First-principles data

1. Ce1 O1 [R3m]: PBEsol (remark: not the ground state) total spin moment per formula unit 0.06 μB
2. I1 K3 Sb1 [C2/m]: r²SCAN+rVV10 total spin moment per formula unit 0.00 μB
3. S8 V5 [C2/m]: r2SCAN (remark: the magnetic order is undecided) total spin moment per formula unit 4.15 μB
4. CsSc11Te8Se8 [R-3m]: r²SCAN+rVV10 total spin moment per formula unit 0.00 μB
5. Hf1 O4 Sn1 [Cmmm]: HSE06 total spin moment per formula unit 0.00 μB
6. C20H22N2NiO10S2 [P-1]: r²SCAN+rVV10 total spin moment per formula unit 2.00 μB
7. Cu2 Na1 O4 Y1 [P4/mmm]: r²SCAN+rVV10 total spin moment per formula unit 0.00 μB
8. Er1 Pd1 Sn1 [P-62m]: PBEsol (remark: other calculations of this phase find no net moment) total spin moment per formula unit 2.65 μB
9. Au1 Br2 K1 [I4/mcm]: r²SCAN+rVV10 total spin moment per formula unit 0.00 μB
10. Cu3 Mn4 O12 Zn1 [Im-3]: r²SCAN+U total spin moment per formula unit 9.0 μB
11. Ti5SiSb2 [I4/mcm]: PBE total spin moment per formula unit 0.00 μB
12. Mn1 O16 P4 V3 [Pm]: r2SCAN total spin moment per formula unit 10.00 μB